r2SCAN+U run on Ag2NiRhF8 (#10), at a temperature of 300 K finished: v_median of heat carriers along the axis of largest κ = 1.8 km s⁻¹, κ-weighted median phonon lifetime for transport along the most conductive direction = 1.3 ps